Computed values

| Formula | Theory | Remark | Calculated band gap of the slab [eV] |
|---|---|---|---|
| SiO<sub>2</sub>(amorphous)/HfO<sub>2</sub>(largely crystalline) with a layer of PmO_x containing 10.9×10¹⁴ cations/cm² | r2SCAN with HSE06's opening | a learned potential made the glass; this method failed its lab check; 4f levels left out | 4.798 |
| amorphous SiO2/largely crystalline HfO2 with an oxide layer of 50% Ga and 50% Ta | r2SCAN with HSE06's opening | a learned potential made the glass | 4.898 |